{"formula": "Mn2CuF6", "sg": "C2/m, #12", "xc": "r2SCAN+U", "volume of the conventional unit cell (Z = 2) [Å³]": 219.6}
{"formula": "MoTaS4", "sg": "Cmm2, #35", "xc": "r2SCAN+rVV10", "volume of the conventional unit cell (12 atoms) [Å³]": 228.0}
{"formula": "MoNi4Cu2", "sg": "Cmmm", "xc": "DFT-r2SCAN", "volume of the conventional unit cell [Å³]": 161.1, "number of formula units Z": 2}
{"formula": "Pb2ZrTiO6", "sg": "Pmm2", "xc": "DFT-PBE", "volume of the conventional unit cell [Å³]": 143.4, "number of atoms in the cell": 10, "volume per atom [Å³]": 14.34}
{"formula": "Ni3Pd3CoMn", "sg": "P-4m2, #115", "xc": "CHGNet 0.3.0 (machine-learned potential)", "volume of the conventional unit cell (Z = 1) [Å³]": 103.7}
{"formula": "cuprite (cuprous oxide)", "xc": "DFT-r2SCAN", "volume of the conventional unit cell (Z = 2) [Å³]": 77.68}
{"formula": "La2SrS2F4", "sg": "I4/mmm, #139", "xc": "SevenNet-0+D3(BJ) (machine-learned potential)", "volume of the conventional unit cell [Å³]": 321.7, "number of atoms in the cell": 18}
{"formula": "Hf3ScN4", "sg": "Pm-3m, #221", "xc": "DFT-r2SCAN", "volume of the conventional unit cell [Å³]": 91.92, "number of formula units Z": 1}
{"formula": "SnInO3", "sg": "P-31m, #162", "xc": "SevenNet-l3i5 (machine-learned potential)", "volume of the conventional unit cell [Å³]": 178.3, "number of formula units Z": 2, "volume per atom [Å³]": 17.83}
{"formula": "ZnBa2F6", "sg": "P-3m1, #164", "xc": "DFT-PBEsol", "volume of the conventional unit cell (Z = 1) [Å³]": 128.2}
{"formula": "sodium carbide", "sg": "Pa-3, #205", "xc": "DFT-r2SCAN", "volume of the conventional unit cell [Å³]": 285.4, "number of formula units Z": 4}
{"formula": "Cd5Se4Te", "sg": "I-4m2, #119", "xc": "PBEsol+D3(BJ)", "volume of the conventional unit cell [Å³]": 568.6, "number of atoms in the cell": 20, "volume per atom [Å³]": 28.43}
{"formula": "Hf2Li5F13", "sg": "C2/m, #12", "xc": "DFT-r2SCAN", "volume of the conventional unit cell (Z = 2) [Å³]": 452.4, "volume per atom [Å³]": 11.31}
{"formula": "BiAuRb2Cs3Sb", "sg": "R3m, #160", "xc": "MS0", "volume of the conventional unit cell (hexagonal axes) [Å³]": 1083, "number of formula units Z": 3, "volume per atom [Å³]": 45.14}
{"formula": "CrMo2Sc", "sg": "P2/m, #10", "xc": "DFT-PBEsol", "volume of the conventional unit cell [Å³]": 60.81, "number of formula units Z": 1}
{"formula": "Sn2WMoS8", "sg": "P3m1", "xc": "rVV10", "volume of the conventional unit cell [Å³]": 249.5, "number of formula units Z": 1}
{"formula": "NiCdAu3Se4", "sg": "P-43m, #215", "xc": "DFT-PBE", "volume of the conventional unit cell [Å³]": 226.7, "number of atoms in the cell": 9}
{"formula": "Sc5AlN6", "sg": "C2/m", "xc": "PET-OMAD-S+D3(BJ) (machine-learned potential)", "volume of the conventional unit cell [Å³]": 250.9, "number of atoms in the cell": 24}
{"formula": "In4AlBi2Sb3", "sg": "P1", "xc": "DFT-PBEsol", "volume of the conventional unit cell [Å³]": 346.5, "number of atoms in the cell": 10, "volume per atom [Å³]": 34.65}
{"formula": "AlInScN3", "sg": "C2/c, #15", "xc": "PET-OMat-S (machine-learned potential)", "volume of the conventional unit cell [Å³]": 265.7, "number of formula units Z": 4, "volume per atom [Å³]": 11.07}
{"formula": "In2AlGa2As4Sb", "sg": "Cm", "xc": "DFT-PBE", "volume of the conventional unit cell [Å³]": 548.3, "number of formula units Z": 2, "volume per atom [Å³]": 27.41}
{"formula": "CdMgSe2", "sg": "Cm, #8", "xc": "DFT-PBEsol", "volume of the conventional unit cell (16 atoms) [Å³]": 434.9, "volume per atom [Å³]": 27.18}
{"formula": "calcium tantalum oxynitride", "sg": "Pmc21, #26", "xc": "RPBE", "volume of the conventional unit cell (20 atoms) [Å³]": 258.4}
{"formula": "GaCuBeS3", "sg": "Cm, #8", "xc": "PBEsol+D3(BJ)", "volume of the conventional unit cell (Z = 2) [Å³]": 198.8}
{"formula": "Sn3Ca4O10", "sg": "I4/mmm, #139", "xc": "DFT-PBEsol", "volume of the conventional unit cell [Å³]": 451.7, "number of formula units Z": 2, "volume per atom [Å³]": 13.28}
{"formula": "Nb5HfC3N3", "sg": "P3m1, #156", "xc": "DFT-PBEsol", "volume of the conventional unit cell (12 atoms) [Å³]": 130.8}
{"formula": "iron", "sg": "P63/mmc, #194", "xc": "DFT-r2SCAN", "volume of the conventional unit cell (4 atoms) [Å³]": 48.76}
{"formula": "γ-SnF2", "sg": "P41212", "xc": "DFT-PBEsol", "volume of the conventional unit cell (Z = 4) [Å³]": 209.9}
{"formula": "indium fluoride", "sg": "R-3c, #167", "xc": "DFT-PBE", "volume of the conventional unit cell (hexagonal axes, Z = 6) [Å³]": 388.8, "volume per atom [Å³]": 16.20}
{"formula": "Y5CoHg4", "sg": "P4/mmm", "xc": "DFT-HSE06", "volume of the conventional unit cell [Å³]": 246.7, "number of formula units Z": 1}
{"formula": "Mg3Te2I2", "sg": "R-3m, #166", "xc": "DFT-r2SCAN", "volume of the conventional unit cell (hexagonal axes) [Å³]": 640.9, "number of formula units Z": 3, "volume per atom [Å³]": 30.52}
{"formula": "Y2Ba3Si3O12", "sg": "Ia-3d, #230", "xc": "DFT-r2SCAN", "volume of the conventional unit cell (Z = 8) [Å³]": 2307}